BeReON2H [R3m]; r2SCAN+rVV10; density: 8.26 g/cm³; decomposition energy (negative if stable): 29 meV/atom; cohesive energy: 5.61 eV/atom
RhCo5Ni4 [P3m1, No. 156]; DFT (r2SCAN); density: 9.471 g/cm³; mean nearest-neighbour (NN) spacing: 2.453 angstrom; unit cell dimension a: 2.518 angstrom; c-axis length: 20.18 angstrom; average Rh-site bond length (12 nearest neighbors): 2.553 angstrom
Sr3Y2Sb4 [C2/c, No. 15]; DFT (r2SCAN); density: 5.25 g/cm³; decomposition energy (negative if stable): -2 meV/atom; cohesive energy: 3.97 eV/atom
MoRe3C2 [P-6m2, No. 187]; DFT (r2SCAN); density: 16.08 g/cm³; decomposition energy (negative if stable): 4 meV/atom; cohesive energy: 7.34 eV/atom; density of states at the Fermi level: 0.28 per eV per atom
amorphous Ge39Te37Se24; r2SCAN+rVV10 (remark: a learned potential made the glass); density: 5.023 g/cm³; E-modulus: 21.834 GPa; mean coordination number: 2.760; mean bond length: 2.563 angstrom; ΔE_f: -0.039 eV/atom
WAlSi [Fdd2, No. 43]; DFT (r2SCAN); density: 9.33 g/cm³; decomposition energy (negative if stable): 21 meV/atom; cohesive energy: 5.64 eV/atom; density of states at the Fermi level: 0.42 per eV per atom
HfTaRu2 [Fm-3m, No. 225]; DFT (r2SCAN); density: 14.37 g/cm³; decomposition energy (negative if stable): 56 meV/atom; cohesive energy: 7.32 eV/atom; density of states at the Fermi level: 0.76 per eV per atom
amorphous In2O3-SiO2-SnO2-WO3 (21 mol% SiO2, 9.7 mol% SnO2 and 8.1 mol% WO3, balance In2O3); r2SCAN+rVV10 (remark: a learned potential made the glass); density: 6.32 g/cm³
AgGaS2 [P63/mmc, No. 194]; DFT (r2SCAN); density: 5.61 g/cm³; decomposition energy (negative if stable): 195 meV/atom; cohesive energy: 3.34 eV/atom; vs observed: AgGaS2 (I-42d): density 4.58 g/cm³
TaRu2Be [Fm-3m, No. 225]; DFT (r2SCAN); density: 12.04 g/cm³; decomposition energy (negative if stable): 64 meV/atom; cohesive energy: 6.50 eV/atom; density of states at the Fermi level: 0.76 per eV per atom
Sr3NiO5 [C2/m, No. 12]; r2SCAN+U; density: 4.73 g/cm³; decomposition energy (negative if stable): 239 meV/atom
Ga2Te3 [Cc, No. 9]; hybrid DFT (HSE06); density: 5.405 g/cm³; mean nearest-neighbour (NN) spacing: 2.604 angstrom; unit cell dimension a: 7.292 angstrom; b-axis lattice constant: 12.80 angstrom; c-axis length: 7.258 angstrom; angle between the a and c axes of the conventional cell: 108.7 deg; vs observed: Ga2Te3 (α, F-43m): density 5.57 g/cm³ (300 K)
Li3TaO4 [Pm, No. 6]; DFT-PBEsol; density: 4.638 g/cm³; mean nearest-neighbour (NN) spacing: 1.867 angstrom
Ti3Nb4WC8 [I4/mmm, No. 139]; DFT (r2SCAN); density: 7.69 g/cm³; cohesive energy: 7.49 eV/atom; density of states at the Fermi level: 0.323 per eV per atom
CaLaSi2Te6 [R3, No. 146]; r2SCAN+rVV10; density: 4.90 g/cm³; decomposition energy (negative if stable): 143 meV/atom; cohesive energy: 3.89 eV/atom; density of states at the Fermi level: 0.55 per eV per atom
amorphous TiO2-BaO-ZrO2-HfO2 (27 mol% BaO, 24 mol% ZrO2 and 20 mol% HfO2, balance TiO2); r2SCAN+rVV10 (remark: a learned potential made the glass); density: 5.698 g/cm³; E-modulus: 87.126 GPa; average cation coordination: 6.299; mean bond length: 2.286 angstrom; ΔE_f: -3.516 eV/atom